r2SCAN gives SnPb4SeTe4 (C2/m) a cell volume (Z = 2) of 664.4 Å³.
r2SCAN gives Nb5TaIr2 (P-4m2) a cell volume of 136.5 Å³ and a number of formula units Z of 1.
r2SCAN+rVV10 predicts that ThTiBr8 (Cm) has a cell volume of 669.6 Å³ and a number of formula units Z of 2.
r2SCAN predicts that rhombohedral Al4AgGdGe2 (R-3m, no. 166) has a cell volume (hexagonal axes, Z = 3) of 480.0 Å³.
r2SCAN predicts that cubic TiZr3C (Pm-3m, no. 221) has a cell volume of 95.15 Å³ and a number of atoms in the cell of 5.
HSE06 predicts that Y3Ir2Zn (P4/mmm) has a cell volume of 124.7 Å³ and a number of formula units Z of 1.
r2SCAN predicts that Hf3Se (I-4) has a cell volume (Z = 8) of 638.7 Å³.
LDA predicts that cubic AuBa2Sb (Fm-3m, no. 225) has a cell volume (16 atoms) of 518.2 Å³.